crystal & symmetry & theory & remark & total spin moment [μB/formula unit] \\
\hline
MnRuP4 & P2/m & r2SCAN & another spin order may be lower & 1.00 \\
Mn$_2$PbO$_4$ & Ama2, orthorhombic & r2SCAN & other calculations of this phase find no net moment & 8.00 \\
YB$_2$C$_2$ & Pbcn, orthorhombic & r2SCAN & - & 0.00 \\
Mn$_2$SbVO$_6$ & P2$_1$/c, monoclinic & r2SCAN+rVV10 & not the ground state & 12.0 \\
YBeSi & P6$_3$/mmc, hexagonal & PBEsol & - & 0.00 \\
Fe$_7$Ir & P4/mmm, tetragonal & r2SCAN & - & 19.86 \\
TaNi$_3$ & P2$_1$/m, monoclinic & revTPSS & - & 0.00 \\
MnO2 & Fd-3m & PBE+U & - & 3.0 \\